{"formula": "half-Heusler LuNiBi", "case": "positive charge carriers (holes)", "xc": "r²SCAN with spin–orbit coupling", "remark": "The undoped crystal's own electrons and holes change the coefficient by 10 μV/K or more up to 10¹⁹ per cm³ at 300 K, up to 10²⁰ at 600 K and up to 10²⁰ at 900 K, and the second set's often at heavier doping and lower temperature too. Those values, of which some even have their sign reversed, hang on the gap, and on giving electrons and holes the same relaxation time. HSE06 gives these bands a gap of 0.09 eV", "Seebeck coefficient at 600 K (doping 1e+18 per cm³) [μV/K]": -2, "Seebeck coefficient at 600 K (doping 1e+19 per cm³) [μV/K]": 45, "Seebeck coefficient at 600 K (doping 1e+20 per cm³) [μV/K]": 139, "Seebeck coefficient at 600 K (doping 1e+21 per cm³) [μV/K]": 48}
{"formula": "Au7In2SnBi2", "sg": "C2/m", "xc": "r2SCAN", "nearest neighbours (Au–In) [Å]": 2.67, "nearest neighbours (Au–Bi) [Å]": 2.93, "nearest neighbours (Au–Sn) [Å]": 2.93}
{"formula": "Ti2IrZn2", "sg": "Cmmm", "xc": "r2SCAN", "plasma frequency [eV]": 3.94, "rms Fermi velocity [×10⁵ m/s]": 3.98, "resistivity times mean free path [×10⁻¹⁶ Ω m²]": 13.6, "lowest plasma frequency [eV]": 2.90, "highest plasma frequency [eV]": 4.43, "resistivity times mean free path along best axis [×10⁻¹⁶ Ω m²]": 10.5}
{"formula": "PbNb3S6", "sg": "P63/mcm", "xc": "r2SCAN", "mean Bader basin volume (Pb) [Å³]": 27.3, "mean Bader basin volume (Nb) [Å³]": 13.1, "mean Bader basin volume (S) [Å³]": 25.0}
{"formula": "Ni5Rh4Zn", "sg": "C2/m", "xc": "r2SCAN", "energy of formation [eV per atom]": -0.03}
{"formula": "Ca2InN", "sg": "Cmcm", "xc": "r2SCAN", "plasma energy (a) [eV]": 4.0, "plasma energy (b) [eV]": 0.53, "plasma energy (c) [eV]": 2.8}
{"formula": "Sr2GaBiP", "sg": "P21/m", "xc": "r²SCAN+rVV10", "interband ε2 (0.5 eV)": 8.0, "interband ε2 (0.75 eV)": 2.4, "interband ε2 (1 eV)": 4.9, "interband ε2 (1.25 eV)": 6.2, "interband ε2 (1.5 eV)": 6.5, "interband ε2 (2 eV)": 7.7}
{"formula": "Y4SnPSe2", "sg": "P2/m", "case": "119Sn Mössbauer spectrum", "xc": "r²SCAN+rVV10", "isomer shift against CaSnO3 or SnO2 (Sn) [mm/s]": 1.92, "quadrupole splitting (Sn) [mm/s]": -0.11, "field gradient Vzz (Sn) [×10²¹ V/m²]": 1.17, "field gradient's asymmetry (Sn)": 0.77}
{"formula": "LaCu6Al6", "sg": "Immm", "xc": "r2SCAN", "remark": "metallic, and in good metals electrons carry most of the heat", "bulk over shear modulus": 1.44, "longitudinal sound speed [km/s]": 6.15, "transverse sound speed [km/s]": 3.69, "mean sound speed [km/s]": 4.09, "Debye temperature [K]": 495, "minimum lattice thermal conductivity [W/(m K)]": 1.2}
{"formula": "ErFe3(BO3)4", "sg": "R32", "xc": "r²SCAN+U", "hole mass (in the ab plane) [m_e]": 3.4, "hole mass (along c) [m_e]": 4.8}
{"formula": "ordered Ba0.125Sr0.75Ca0.125", "sg": "C2/m", "xc": "r2SCAN", "field gradient's asymmetry (Ba)": 0.23, "field gradient's asymmetry (Ca)": 0.73}
{"formula": "Nb2NiSe2S4", "sg": "C2/m", "xc": "r²SCAN+rVV10", "interband ε2 (3 eV)": 7.8, "interband ε2 (5 eV)": 9.6}